Computed values

[r2SCAN+SOC] cubic dizirconium carbide [Fd-3m]: volume of the conventional unit cell = 838.0 Å³, number of atoms in the cell = 48, volume per atom = 17.46 Å³
[DFT (PBEsol)] PbMg₅S₆ [P3m1]: volume of the conventional unit cell = 289.8 Å³, number of atoms in the cell = 12
[r2SCAN meta-GGA] RbTlBe2F8 [C2/m]: volume of the conventional unit cell = 368.6 Å³, number of atoms in the cell = 24
[MACE-MPA-0 (machine-learned potential)] Nb2WSiGe [Pmc21]: volume of the conventional unit cell = 155.7 Å³, number of atoms in the cell = 10
[HSE06 hybrid DFT] TaAlSi [P3112]: volume of the conventional unit cell (9 atoms) = 138.8 Å³
[r2SCAN+rVV10] Ba₃Ni [Cmcm]: volume of the conventional unit cell = 689.3 Å³, number of atoms in the cell = 16
[DFT (PBE)] Ti₅W₃ [Im-3m]: volume of the conventional unit cell = 259.6 Å³, number of atoms in the cell = 16
[vdW-DF-C09] Ag₃O₄ (silver(II,III) oxide) [P2₁/c]: volume of the conventional unit cell = 177.9 Å³, number of formula units Z = 2
[HSE06 hybrid DFT] ZnGeAs2 [P-4m2]: volume of the conventional unit cell = 90.96 Å³, number of formula units Z = 1
[GFN1-xTB (tight binding)] AlB₃As₄ [R3m]: volume of the conventional unit cell (hexagonal axes) = 360.6 Å³, number of formula units Z = 3, volume per atom = 15.03 Å³
[PET-MAD-S 1.6 (machine-learned potential)] CaPbAl4Se8 [P422]: volume of the conventional unit cell (14 atoms) = 362.7 Å³
[rVV10] β-brass (CuZn): volume of the conventional unit cell (2 atoms) = 26.42 Å³
[DFT (PBE)] MgPbSeTe [R3m]: volume of the conventional unit cell (hexagonal axes, 12 atoms) = 337.9 Å³, volume per atom = 28.16 Å³
[DFT (PBEsol)] In3GaTa4O16 [C2]: volume of the conventional unit cell = 563.3 Å³, number of formula units Z = 2
[r2SCAN meta-GGA] Mn₃Ni₁₂Sb [P4/mmm]: volume of the conventional unit cell = 184.8 Å³, number of formula units Z = 1
[PET-OMat-S (machine-learned potential)] Zr₃GaN [Cmcm]: volume of the conventional unit cell = 345.0 Å³, number of atoms in the cell = 20